crystal & symmetry & functional & optical dielectric constant (real part, 633 nm) & imaginary part of the relative permittivity at 633 nm \\
\hline
Hf4Zr5 & I4/mmm & DFT-r2SCAN & -5.2 & 16 \\
Na3Cl & P4/mmm & r2SCAN+rVV10 & -1.7 & 2.8 \\
ScIrSi2 & Pnma & DFT-r2SCAN & 18 & 16 \\
La6As3PS2 & C2/m & r2SCAN+rVV10 & 8.5 & 3.9 \\
La6Sn2AsSe3 & C2/m & r2SCAN+rVV10 & 5.3 & 7.6 \\
orthorhombic TiNiSi & Pnma & DFT-r2SCAN & 2.3 & 24 \\
MoNi2Pd & P4/mmm & DFT-r2SCAN & -4.4 & 28 \\
Hf3Au2Zn4 & C2/m & DFT-r2SCAN & -1.4 & 23 \\
TaVGaC & P63mc & DFT-r2SCAN & 8.4 & 16 \\
Ti2NbBi & P4/mmm & DFT-r2SCAN & -1.9 & 27 \\
Au3GeSb & C2/m & DFT-r2SCAN & -9.9 & 29 \\
LaCuAl & C2/m & DFT-r2SCAN & -3.1 & 19 \\
ZnSc6S5 & C2/m & DFT-r2SCAN & -6.2 & 12 \\
ScHf2Ni3 & P4/mmm & DFT-r2SCAN & 2.3 & 9.5 \\
ScPt2Cu & Pmmm & DFT-r2SCAN & -1.9 & 24 \\
CoSe2 & P-3m1 & r2SCAN+rVV10 & 0.88 & 17 \\